Calculated properties

crystal; theory; remark; material density [g/cm3]
amorphous Ge13Ga7Te80; r2SCAN+rVV10; a learned potential made the glass; 5.50